Simulation summary

r2SCAN+rVV10 predicts that Hf$_{2}$ZrSnSe$_{2}$S$_{6}$ [Cm, No. 8] has a unit cell volume of 566.2 Å³ and a number of formula units Z of 2.
PET-OMat-S (machine-learned potential) gives Pd$_{2}$AgSn$_{2}$ [P$\bar{3}$m1, No. 164] a cell volume V (5 atoms) of 101.8 Å³.
r2SCAN+rVV10 gives CsMoBr3 [P-6m2] a conventional cell volume of 304.7 Å³ and a number of atoms in the cell of 10.
r2SCAN+U predicts that Mg$_{5}$NiMnO$_{8}$ [Immm, No. 71] has a cell volume V of 284.4 Å³, a number of formula units Z of 2 and a volume per atom of 9.480 Å³.
DFT-PBEsol predicts that In$_{4}$Se$_{2}$S$_{3}$ [P$\bar{3}$m1, No. 164] has a cell volume V of 208.7 Å³, a number of formula units Z of 1 and a volume per atom of 23.19 Å³.
DFT-r2SCAN gives TiV$_{2}$C$_{2}$ [Immm, No. 71] a cell volume V of 110.9 Å³, a number of formula units Z of 2 and a volume per atom of 11.09 Å³.
SevenNet-0+D3(BJ) (machine-learned potential) predicts that N-phase sodium niobium oxide has a cell volume (hexagonal axes) of 367.1 Å³ and a number of formula units Z of 6.
DFT-HSE06 predicts that Al2Ga2P2AsSb [Pmm2] has a volume of the unit cell of 184.3 Å³ and a number of formula units Z of 1.
DFT-r2SCAN gives Li$_{2}$ZrO$_{3}$ (lithium metazirconate) [C2/m, No. 12] a cell volume V of 247.2 Å³, a number of formula units Z of 4 and a volume per atom of 10.30 Å³.
DFT-r2SCAN gives Pd$_{3}$Cu$_{2}$Ge [Cmmm, No. 65] a cell volume (Z = 2) of 164.3 Å³ and a volume per atom of 13.69 Å³.
DFT-r2SCAN predicts that BaAu$_{3}$Zn$_{2}$ [Cmcm, No. 63] has a volume of the conventional unit cell (24 atoms) of 521.0 Å³.
mBEEF gives spinel GeSi$_{2}$N$_{4}$ a unit-cell volume of 485.5 Å³, a number of formula units Z of 8 and a volume per atom of 8.670 Å³.
HSE06+D3 gives TiOBr [Pmmn] a cell volume of 108.4 Å³ and a number of formula units Z of 2.
DFT-r2SCAN predicts that Ag$_{2}$ZnGeTe$_{4}$ [I$\bar{4}$2m, No. 121] has a cell volume of 489.3 Å³, a number of atoms in the cell of 16 and a volume per atom of 30.58 Å³.
DFT-PBEsol gives Pb$_{2}$SeS [C2/m, No. 12] a unit cell volume of 432.4 Å³ and a number of formula units Z of 4.
DFT-r2SCAN predicts that CeYS$_{2}$F$_{2}$ [P4mm, No. 99] has a unit cell volume (6 atoms) of 104.2 Å³ and a volume per atom of 17.37 Å³.
DFT-PBEsol gives Rh$_{2}$Ge [Pnma, No. 62] a cell volume V of 164.3 Å³ and a number of formula units Z of 4.
DFT-PBE predicts that ZrTa$_{8}$Se [P4/nmm, No. 129] has a unit-cell volume (Z = 2) of 384.4 Å³.
DFT-r2SCAN gives K2HgAs2 [Pbcn] a volume of the unit cell (Z = 4) of 735.8 Å³.
DFT (LDA) gives Hf$_{3}$ZrO$_{8}$ [P$\bar{4}$m2, No. 115] a conventional cell volume of 127.3 Å³, a number of formula units Z of 1 and a volume per atom of 10.61 Å³.
r2SCAN+rVV10 predicts that In3GaPSb3 [Pmm2] has a unit cell volume of 245.5 Å³ and a number of atoms in the cell of 8.
DFT-r2SCAN predicts that Na$_{4}$CaP$_{2}$ [R$\bar{3}$m, No. 166] has a cell volume V (hexagonal axes) of 471.0 Å³ and a number of formula units Z of 3.
DFT-PBEsol gives NiCO$_{3}$ (nickel(II) carbonate) [R$\bar{3}$c, No. 167] a unit cell volume (hexagonal axes) of 262.2 Å³ and a number of formula units Z of 6.
DFT-r2SCAN gives AuPb [P2$_{1}$/m, No. 11] a cell volume of 97.33 Å³, a number of formula units Z of 2 and a volume per atom of 24.33 Å³.